Computed values

Task: estimate the r2SCAN meta-GGA result for F3 K1 O1 Te1 [P42/n].
Answer: centroid of the K-projected phonon DOS 124 cm^-1, centroid of the Te-projected phonon DOS 186 cm^-1, centroid of the O-projected phonon DOS 462 cm^-1 and centroid of the F-projected phonon DOS 245 cm^-1

Q: What does r2SCAN+U give for Ni1 O4 Ta1 [P2/c]?
A: The arithmetic mean of the phonon frequencies is 378 cm^-1, the Debye temperature from the mean phonon frequency is 726 K, the largest phonon band gap is 42 cm^-1, the E_ZPE is 70.4 meV per atom and the isochoric specific heat capacity (298 K) is 0.368 J g⁻¹ K⁻¹.

Q: What does r2SCAN meta-GGA give for NdMg12 [I4/mmm]?
A: The centroid of the Nd-projected phonon DOS is 75 cm^-1 and the centroid of the Mg-projected phonon DOS is 187 cm^-1.

Task: estimate the r2SCAN+rVV10 result for Br2 Cd1 O2 Pb2 [C2/m].
Answer: centroid of the Pb-projected phonon DOS 82 cm^-1, centroid of the Cd-projected phonon DOS 114 cm^-1, centroid of the O-projected phonon DOS 365 cm^-1 and centroid of the Br-projected phonon DOS 91 cm^-1

Q: What does r2SCAN meta-GGA give for CaAu2F8 [P4/mcc]?
A: The centroid of the Ca-projected phonon DOS is 219 cm^-1, the centroid of the Au-projected phonon DOS is 145 cm^-1 and the centroid of the F-projected phonon DOS is 312 cm^-1.

Q: What does r2SCAN meta-GGA give for PrCd3P3 [P63/mmc]?
A: The centroid of the Pr-projected phonon DOS is 98 cm^-1, the centroid of the Cd-projected phonon DOS is 92 cm^-1 and the centroid of the P-projected phonon DOS is 252 cm^-1.

Task: estimate the r2SCAN meta-GGA result for Al1 Co1 Mn2 [F-43m].
Answer: arithmetic mean of the phonon frequencies 238 cm^-1, Debye temperature from the mean phonon frequency 457 K, largest phonon band gap 36 cm^-1, E_ZPE 44.3 meV per atom and isochoric specific heat capacity (298 K) 0.453 J g⁻¹ K⁻¹

Q: What does r2SCAN+rVV10 give for Ag2 In2 S3 Se1 [C2]?
A: The centroid of the Ag-projected phonon DOS is 69 cm^-1, the centroid of the In-projected phonon DOS is 123 cm^-1, the centroid of the Se-projected phonon DOS is 149 cm^-1 and the centroid of the S-projected phonon DOS is 251 cm^-1.

Task: estimate the r2SCAN+rVV10 result for Bi3 Sr1 [Pm-3m].
Answer: centroid of the Sr-projected phonon DOS 96 cm^-1 and centroid of the Bi-projected phonon DOS 52 cm^-1

Task: estimate the r2SCAN meta-GGA result for Ag1 Cd2 Ga1 O4 [I-42m].
Answer: centroid of the Ag-projected phonon DOS 65 cm^-1, centroid of the Cd-projected phonon DOS 117 cm^-1, centroid of the Ga-projected phonon DOS 243 cm^-1 and centroid of the O-projected phonon DOS 417 cm^-1

Q: What does r2SCAN meta-GGA give for orthorhombic LiMgN?
A: The centroid of the Li-projected phonon DOS is 431 cm^-1, the centroid of the Mg-projected phonon DOS is 336 cm^-1 and the centroid of the N-projected phonon DOS is 451 cm^-1.

Q: What does r2SCAN meta-GGA give for F6 Pd1 Sn1 [R-3]?
A: The centroid of the Pd-projected phonon DOS is 161 cm^-1, the centroid of the Sn-projected phonon DOS is 218 cm^-1 and the centroid of the F-projected phonon DOS is 301 cm^-1.

Task: estimate the r2SCAN meta-GGA result for Ba1 Mg1 O6 Sr1 Te1 [F-43m].
Answer: centroid of the Ba-projected phonon DOS 127 cm^-1, centroid of the Sr-projected phonon DOS 110 cm^-1, centroid of the Mg-projected phonon DOS 306 cm^-1, centroid of the Te-projected phonon DOS 268 cm^-1 and centroid of the O-projected phonon DOS 413 cm^-1

Q: What does r2SCAN+rVV10 give for PdSiSe3 [C2/m]?
A: The centroid of the Pd-projected phonon DOS is 148 cm^-1, the centroid of the Si-projected phonon DOS is 358 cm^-1 and the centroid of the Se-projected phonon DOS is 159 cm^-1.

Task: estimate the r2SCAN meta-GGA result for Cu2 Hf1 Te3 [C2/m].
Answer: centroid of the Cu-projected phonon DOS 127 cm^-1, centroid of the Hf-projected phonon DOS 110 cm^-1 and centroid of the Te-projected phonon DOS 118 cm^-1

Task: estimate the r2SCAN meta-GGA result for β-ZnP2.
Answer: centroid of the Zn-projected phonon DOS 157 cm^-1 and centroid of the P-projected phonon DOS 321 cm^-1